Computed values

Within MACE-MPA-0 (machine-learned potential), rhombohedral FeAuF6 (R-3) (+0.8% biaxial strain in the (10-10) plane) is found to have a lowest optical phonon at the zone centre (negative if imaginary) of 37.11 cm⁻¹.
hexagonal Hg3STe2 (P63mc) was studied in r2SCAN, where its lowest optical phonon at the zone centre (negative if imaginary) equals 12.28 cm⁻¹.
Within PBEsol, rhombohedral AgPbSeI (R3m) is found to have a lowest optical phonon at the zone centre (negative if imaginary) of 46.99 cm⁻¹, a mean electronic relative permittivity of 13.50 and a long-wavelength refractive index (mean over directions) of 3.674.
Within r2SCAN, trigonal CaMn2Bi2 (P-3m1) (remark: not the ground state) is found to have a lowest optical phonon at the zone centre (negative if imaginary) of 49.69 cm⁻¹.
Within BEEF-vdW, rhombohedral AgTaCl6 (R-3) (+1.5% biaxial strain in the (0001) plane, other dimensions held) is found to have a lowest optical phonon at the zone centre (negative if imaginary) of 24.93 cm⁻¹.
orthorhombic Zn2Cd2SeTe3 (Amm2) was studied in PET-MAD-S 1.6 (machine-learned potential), where its lowest optical phonon at the zone centre (negative if imaginary) equals 33.46 cm⁻¹.
Within PBEsol, monoclinic Ca4ZnCuO6 (C2/m) is found to have a lowest optical phonon at the zone centre (negative if imaginary) of 39.04 cm⁻¹.
Within PET-OMat-S (machine-learned potential), MgHgSe2 (I-42d) (+2% uniaxial strain along [001], other dimensions held) is found to have a lowest optical phonon at the zone centre (negative if imaginary) of 31.15 cm⁻¹.
rhombohedral RbIrF6 (R-3m) was studied in r2SCAN (remark: doubtful), where its lowest optical phonon at the zone centre (negative if imaginary) equals -174.3 cm⁻¹.
alpha′-Ag3In (Pm-3m) (-0.5% uniaxial strain along [111]) was studied in PET-OMAD-S (machine-learned potential), where its lowest optical phonon at the zone centre (negative if imaginary) equals 89.71 cm⁻¹.
monoclinic InGaAl2N3Sb (Pm) (on the lattice of InGaAl2N3As) was studied in r2SCAN, where its lowest optical phonon at the zone centre (negative if imaginary) equals 10.14 cm⁻¹.
tetragonal HfZr2Au (P4/mmm) was studied in HSE06, where its lowest optical phonon at the zone centre (negative if imaginary) equals 73.77 cm⁻¹.
Within PET-OMat-S (machine-learned potential), hexagonal SnPt3Ge2 (P6/mmm) (on the lattice of SnCo3Ge2) is found to have a lowest optical phonon at the zone centre (negative if imaginary) of -95.13 cm⁻¹.
rhombohedral ordered AlAs0.2Sb0.8 (R3m) (at 0.5 GPa) was studied in r2SCAN, where its lowest optical phonon at the zone centre (negative if imaginary) equals 40.60 cm⁻¹, its mean lattice thermal conductivity at 300 K equals 37.31 W/(m K), its lattice thermal conductivity across the c axis at 300 K equals 41.81 W/(m K) and its mean lattice thermal conductivity at 300 K with a single isotope of each element equals 38.23 W/(m K).
Within PET-OMat-S (machine-learned potential), RuAl5 (P-3m1) is found to have a lowest optical phonon at the zone centre (negative if imaginary) of 60.61 cm⁻¹.
Within PBEsol, Zr2AuAl (I4/mmm) is found to have a lowest optical phonon at the zone centre (negative if imaginary) of 93.96 cm⁻¹.